Simulation summary

Crystal & Space group & Case & Functional & Result \\
\hline
ScCu4Be & P-6m2 & - & r2SCAN meta-GGA & E$_{form}$ -0.12 eV/atom \\
Y3HgGa5 & P-62m & no spin & r2SCAN meta-GGA & ρ 6.99 g/cm3; cohesive energy 3.69 eV/atom; density of states at the Fermi level 0.49 per eV per atom \\
trigonal ZrNiP$_{8}$ & P$\bar{3}$1c & - & r2SCAN meta-GGA & cell volume per atom 16.2 Å^3/atom \\
tetragonal FeCo$_{2}$ & I4/mmm & - & r2SCAN meta-GGA & ρ 8.55 g/cm3; decomposition energy (negative if stable) 7 meV/atom; cohesive energy 4.85 eV/atom; density of states at the Fermi level 0.62 per eV per atom \\